Crystal & Functional & Result \\
\hline
junction between HgxCd1−xS (x = 0.1875) and CdxMg1−xSe (x = 0.1875) on InP(001) & HSE06 + SOC & conduction band offset Ec(Cd0.1875Mg0.8125Se) − Ec(Hg0.1875Cd0.8125S) 1.138 eV; valence band offset Ev(Hg0.1875Cd0.8125S) − Ev(Cd0.1875Mg0.8125Se) 0.147 eV; computed energy gap of Hg0.1875Cd0.8125S 1.727 eV; computed energy gap of Cd0.1875Mg0.8125Se 3.011 eV \\
junction between AlxGa1−xAs (x = 0.1875) and In0.125Ga0.875As0.75P0.25 on GaAs(001) & HSE06 + SOC & conduction band offset Ec(In0.125Ga0.875As0.75P0.25) − Ec(Al0.1875Ga0.8125As) -0.132 eV; valence band offset Ev(Al0.1875Ga0.8125As) − Ev(In0.125Ga0.875As0.75P0.25) -0.0251 eV; computed energy gap of Al0.1875Ga0.8125As 1.53 eV; computed energy gap of In0.125Ga0.875As0.75P0.25 1.38 eV \\